Calculated properties

formula & space group & functional & unit cell volume [Å³] & number of formula units Z \\
\hline
wolframite-type ScTaO4 & P2/c & DFT-PBE & 143.1 & 2 \\